First-principles data

crystal & space group & functional & result \\
\hline
BeCd₂ZnSe₄ & Pm & DFT (PBE) & conventional cell volume (Z = 1) 198.8 Å³ \\
CsKSbF₆ & P3m1 & DFT-LDA & volume of the conventional unit cell 144.6 Å³; number of atoms in the cell 9; volume per atom 16.07 Å³ \\